Calculated properties

Calculations on RbCdCl3 (P63/mmc) with DFT (PBEsol) yield a unit-cell volume (10 atoms) of 283.5 Å³ and a volume per atom of 28.35 Å³.

With r2SCAN meta-GGA, we obtain for lithium zinc nitride (LiZn₅N₄) (P4̄2m) a volume of the conventional unit cell (10 atoms) of 113.2 Å³ and a volume per atom of 11.32 Å³.

Calculations on Cu2PbSeS2 (Cc) with HSE06 hybrid DFT yield a cell volume V (24 atoms) of 533.0 Å³ and a volume per atom of 22.21 Å³.

Calculations on sodium aluminum silicide (NaAlSi) (P4/nmm) with DFT-LDA yield a conventional cell volume of 119.2 Å³ and a number of atoms in the cell of 6.

Calculations on yttrium platinum oxide (Y₂Pt₂O₇) (Fd3̄m) with r2SCAN meta-GGA yield a cell volume V (Z = 8) of 1058 Å³.

Calculations on mercury telluride (HgTe) (P3₂21) with DFT (PBE) yield a cell volume of 202.5 Å³ and a number of formula units Z of 3.

With r2SCAN meta-GGA, we obtain for cesium zirconium fluoride (CsZr₃F₁₃) (P3̄m1) a unit-cell volume of 529.4 Å³, a number of atoms in the cell of 34 and a volume per atom of 15.57 Å³.

With r2SCAN meta-GGA, we obtain for Cs₄CdZnSn₂ intermetallic (C2/m) a unit-cell volume of 728.2 Å³ and a number of formula units Z of 2.

With optB88-vdW, we obtain for titanium rhenium selenide (TiReSe₄) (P2₁/m) a unit cell volume of 264.9 Å³, a number of formula units Z of 2 and a volume per atom of 22.07 Å³.

With DFT (PBE), we obtain for molybdenum tungsten boride (MoWB₂) (I4₁md) a volume of the unit cell of 167.2 Å³ and a number of formula units Z of 4.

Calculations on Fe₂YGeP (I4mm) with DFT (PBEsol) yield a conventional cell volume of 145.0 Å³ and a number of formula units Z of 2.

With DFT (PBEsol), we obtain for titanium niobium cobalt silicide (TiNbCo₂Si₄) (P4̄m2) a cell volume of 102.0 Å³ and a number of formula units Z of 1.

With PBE+D3, we obtain for barium lanthanum indium selenide (BaLa₂In₂Se₇) (Pbam) a unit-cell volume of 650.2 Å³, a number of formula units Z of 2 and a volume per atom of 27.09 Å³.

With DFT (PBEsol), we obtain for NiPt3 (C2/m) a volume of the conventional unit cell of 224.2 Å³, a number of formula units Z of 4 and a volume per atom of 14.01 Å³.

With r2SCAN+D4, we obtain for O (I4/mmm) a cell volume V of 41.34 Å³ and a number of atoms in the cell of 4.

With r2SCAN meta-GGA, we obtain for Ti2PBi (P63/mmc) a unit cell volume of 150.4 Å³ and a number of atoms in the cell of 8.

Calculations on NaGeP (P6₃mc) with r2SCAN meta-GGA yield a cell volume of 129.0 Å³ and a number of formula units Z of 2.

Calculations on Sn₇STe₆ (R3̄m) with DFT (PBEsol) yield a unit cell volume (hexagonal axes) of 1255 Å³, a number of atoms in the cell of 42 and a volume per atom of 29.88 Å³.

With HSE12, we obtain for NbHfSiN (R3m) a unit-cell volume (hexagonal axes) of 171.8 Å³ and a number of atoms in the cell of 12.

Calculations on rock-salt LiBr with vdW-DF3-opt2 yield a unit cell volume (Z = 4) of 160.2 Å³ and a volume per atom of 20.02 Å³.

Calculations on hafnium molybdenum nitride (HfMoN₂) (P6̄m2) with PET-OMat-S (machine-learned potential) yield a unit cell volume of 43.71 Å³ and a number of atoms in the cell of 4.

With MACE-MPA-0 (machine-learned potential), we obtain for Cu2ZnSiS4 (Pc) a cell volume V of 295.6 Å³ and a number of atoms in the cell of 16.

With MS-B86bl, we obtain for Al₂BP₃ (P3m1) a unit cell volume of 107.0 Å³ and a number of atoms in the cell of 6.

With r2SCAN+rVV10, we obtain for PdCs₂Po₂ (Immm) a unit cell volume of 402.3 Å³ and a number of formula units Z of 2.

With r2SCAN+U+rVV10, we obtain for rubidium sodium vanadium bromide (Rb₂NaVBr₆) (Fm3̄m) a unit cell volume (Z = 4) of 1229 Å³.

With DFT (PBEsol), we obtain for Ag₃ZnIn₂ intermetallic (P4/mmm) a cell volume V of 109.4 Å³ and a number of formula units Z of 1.

With r2SCAN+U, we obtain for lithium indium uranium chloride (LiInUCl₆) (P3̄1c) a unit-cell volume (Z = 2) of 551.3 Å³.

With DFT-LDA, we obtain for AlBNSb (R3m) a unit cell volume (hexagonal axes) of 170.2 Å³ and a number of atoms in the cell of 12.

With rev-vdW-DF2, we obtain for tin indium selenide (SnIn₄Se₇) (P3̄m1) (remark: doubtful) a unit-cell volume of 310.1 Å³ and a number of formula units Z of 1.

Calculations on iron nitride (Fe₈N) (I4/mmm) with DFT (PBEsol) yield a unit cell volume (18 atoms) of 190.6 Å³ and a volume per atom of 10.59 Å³.

With PET-MAD-S 1.6 (machine-learned potential), we obtain for potassium silver fluoride (KAg₃F₆) (Cmmm) a cell volume of 332.1 Å³ and a number of formula units Z of 2.

Calculations on NbSiC2 (P-4m2) with DFT (PBEsol) yield a unit cell volume of 96.95 Å³ and a number of atoms in the cell of 8.